compound	space group	system	functional	adsorption energy of O by r2SCAN [eV]	adsorption energy of C by r2SCAN [eV]	adsorption energy of C less that of O by r2SCAN [eV]
B2 FeCo	Pm-3m	(110) surface	DFT (r2SCAN)	-0.87	1.95	2.82